First-principles data

| crystal | space group | theory | result |
|---|---|---|---|
| Tl2OsCl4F2 | C2/m, #12 | r2SCAN+rVV10 | electric field gradient Vzz at F 12.8 ×10²¹ V/m²; ηQ(F) 0.10 |
| CsPbHgBr5 | C2/c, #15 | r2SCAN+rVV10 | electric field gradient Vzz at Cs 5.76 ×10²¹ V/m²; ηQ(Cs) 0.00; size of the Cs NMR quadrupolar coupling CQ 0.477 MHz; position of the highest-frequency peak in the cesium NQR spectrum 0.102 MHz; electric field gradient Vzz at Pb -20.2 ×10²¹ V/m²; ηQ(Pb) 0.13 |
| Ba2NpCmO6 | C2/m, #12 | r2SCAN+U | electric field gradient Vzz at Ba -7.60 ×10²¹ V/m²; ηQ(Ba) 0.65; size of the Ba NMR quadrupolar coupling CQ 43.4 MHz; position of the highest-frequency peak in the barium NQR spectrum 23.2 MHz |
| CuTa2Se6 | C2/m, #12 | r2SCAN+rVV10 | electric field gradient Vzz at Cu -0.53 ×10²¹ V/m²; ηQ(Cu) 0.63; size of the Cu NMR quadrupolar coupling CQ 2.83 MHz; position of the highest-frequency peak in the copper NQR spectrum 1.51 MHz; electric field gradient Vzz at Ta 10.6 ×10²¹ V/m²; ηQ(Ta) 0.92 |
| HfTi6Bi | Amm2 | DFT (r2SCAN) | electric field gradient Vzz at Hf -15.2 ×10²¹ V/m²; ηQ(Hf) 0.11; size of the Hf NMR quadrupolar coupling CQ 1238 MHz; position of the highest-frequency peak in the hafnium NQR spectrum 265 MHz; electric field gradient Vzz at Bi -9.39 ×10²¹ V/m²; ηQ(Bi) 0.19 |
| NiRe2O8·4H2O | P-1 | r2SCAN+U+rVV10 | electric field gradient Vzz at Ni 3.91 ×10²¹ V/m²; ηQ(Ni) 0.61; size of the Ni NMR quadrupolar coupling CQ 15.3 MHz; position of the highest-frequency peak in the nickel NQR spectrum 8.11 MHz; electric field gradient Vzz at Re -3.73 ×10²¹ V/m²; ηQ(Re) 0.59 |
| NaLa(SeO3)2 | P21/c | DFT (r2SCAN) | electric field gradient Vzz at Na 1.01 ×10²¹ V/m²; ηQ(Na) 0.90; size of the Na NMR quadrupolar coupling CQ 2.53 MHz; position of the highest-frequency peak in the sodium NQR spectrum 1.43 MHz; electric field gradient Vzz at La 7.67 ×10²¹ V/m²; ηQ(La) 0.40 |
| Ba3NI3 | C2/m, #12 | r2SCAN+rVV10 | electric field gradient Vzz at N 1.50 ×10²¹ V/m²; ηQ(N) 0.18; size of the N NMR quadrupolar coupling CQ 0.741 MHz; position of the highest-frequency peak in the nitrogen NQR spectrum 0.588 MHz |
| Pd8In2Ge | Immm, #71 | DFT (r2SCAN) | electric field gradient Vzz at In -4.27 ×10²¹ V/m²; ηQ(In) 0.08; size of the In NMR quadrupolar coupling CQ 79.7 MHz; position of the highest-frequency peak in the indium NQR spectrum 13.3 MHz; electric field gradient Vzz at Ge 9.41 ×10²¹ V/m²; ηQ(Ge) 0.49 |
| TiCoSn | Pnma | DFT (r2SCAN) | electric field gradient Vzz at Ti -1.34 ×10²¹ V/m²; ηQ(Ti) 0.03; size of the Ti NMR quadrupolar coupling CQ 7.99 MHz; position of the highest-frequency peak in the titanium NQR spectrum 1.71 MHz; electric field gradient Vzz at Co -2.25 ×10²¹ V/m²; ηQ(Co) 0.61 |
| RbTlFeCl4 | P-1, #2 | r2SCAN+U+rVV10 | electric field gradient Vzz at Fe 18.6 ×10²¹ V/m²; ηQ(Fe) 0.12 |
| CrSnF5 | Immm, #71 | r2SCAN+U | electric field gradient Vzz at Cr -4.03 ×10²¹ V/m²; ηQ(Cr) 0.80; size of the Cr NMR quadrupolar coupling CQ 14.6 MHz; position of the highest-frequency peak in the chromium NQR spectrum 8.04 MHz; electric field gradient Vzz at Sn -6.28 ×10²¹ V/m²; ηQ(Sn) 0.98 |
| Ti2MoAl | P4/mmm, #123 | DFT (r2SCAN) | electric field gradient Vzz at Ti 0.56 ×10²¹ V/m²; ηQ(Ti) 0.00; size of the Ti NMR quadrupolar coupling CQ 3.32 MHz; position of the highest-frequency peak in the titanium NQR spectrum 0.712 MHz; electric field gradient Vzz at Mo 6.00 ×10²¹ V/m²; ηQ(Mo) 0.00 |
| Ba2CaSb2 | Ibam, #72 | r2SCAN+rVV10 | electric field gradient Vzz at Ba -7.96 ×10²¹ V/m²; ηQ(Ba) 0.71; size of the Ba NMR quadrupolar coupling CQ 45.4 MHz; position of the highest-frequency peak in the barium NQR spectrum 24.5 MHz; electric field gradient Vzz at Ca 1.57 ×10²¹ V/m²; ηQ(Ca) 0.25 |
| MgAl2TeS6 | C2/c | DFT (r2SCAN) | electric field gradient Vzz at Mg -0.76 ×10²¹ V/m²; ηQ(Mg) 0.42; size of the Mg NMR quadrupolar coupling CQ 3.64 MHz; position of the highest-frequency peak in the magnesium NQR spectrum 1.06 MHz; electric field gradient Vzz at Al 1.83 ×10²¹ V/m²; ηQ(Al) 0.19 |
| FrAgCl4 | C2/c, #15 | r2SCAN+rVV10 | electric field gradient Vzz at Fr 7.45 ×10²¹ V/m²; ηQ(Fr) 0.03; electric field gradient Vzz at Ag -8.17 ×10²¹ V/m²; ηQ(Ag) 0.09 |
| Ba2MoF8 | C2/m, #12 | r2SCAN+U | electric field gradient Vzz at Ba 11.3 ×10²¹ V/m²; ηQ(Ba) 0.06; size of the Ba NMR quadrupolar coupling CQ 64.8 MHz; position of the highest-frequency peak in the barium NQR spectrum 32.4 MHz; electric field gradient Vzz at Mo -13.5 ×10²¹ V/m²; ηQ(Mo) 0.81 |
| Mg4MnB10 | P6/mmm | DFT (r2SCAN) | electric field gradient Vzz at Mn 2.25 ×10²¹ V/m²; ηQ(Mn) 0.00; size of the Mn NMR quadrupolar coupling CQ 18.0 MHz; position of the highest-frequency peak in the manganese NQR spectrum 5.39 MHz |
| CeHICl | P-3m1 | r2SCAN+rVV10 | electric field gradient Vzz at H -0.39 ×10²¹ V/m²; ηQ(H) 0.00; size of the H NMR quadrupolar coupling CQ 0.027 MHz; position of the highest-frequency peak in the hydrogen NQR spectrum 0.020 MHz; electric field gradient Vzz at I 6.46 ×10²¹ V/m²; ηQ(I) 0.00 |
| LiTeO2Cl | P21/m, #11 | r2SCAN+rVV10 | electric field gradient Vzz at Li -0.108 ×10²¹ V/m²; ηQ(Li) 0.99; size of the Li NMR quadrupolar coupling CQ 0.105 MHz; position of the highest-frequency peak in the lithium NQR spectrum 0.060 MHz; electric field gradient Vzz at Te -62.6 ×10²¹ V/m²; ηQ(Te) 0.22 |
| Cs2RuF6 | I4/mmm, #139 | DFT (r2SCAN) | electric field gradient Vzz at Cs -0.92 ×10²¹ V/m²; ηQ(Cs) 0.03; size of the Cs NMR quadrupolar coupling CQ 0.077 MHz; position of the highest-frequency peak in the cesium NQR spectrum 0.016 MHz; electric field gradient Vzz at Ru 22.8 ×10²¹ V/m²; ηQ(Ru) 0.15 |
| Zr5Ni2Al | I4/mmm, #139 | DFT (r2SCAN) | electric field gradient Vzz at Ni -0.88 ×10²¹ V/m²; ηQ(Ni) 0.00; size of the Ni NMR quadrupolar coupling CQ 3.43 MHz; position of the highest-frequency peak in the nickel NQR spectrum 1.72 MHz; electric field gradient Vzz at Al 0.18 ×10²¹ V/m²; ηQ(Al) 0.00 |
| Mn2FeAl | Pmmm, #47 | DFT (r2SCAN) | electric field gradient Vzz at Fe -3.24 ×10²¹ V/m²; ηQ(Fe) 0.36; electric field gradient Vzz at Al 0.28 ×10²¹ V/m²; ηQ(Al) 0.96; size of the Al NMR quadrupolar coupling CQ 0.993 MHz; position of the highest-frequency peak in the aluminum NQR spectrum 0.264 MHz |
| Ca2IrSi | R3m, #160 | r2SCAN+rVV10 | electric field gradient Vzz at Si 5.51 ×10²¹ V/m²; ηQ(Si) 0.00 |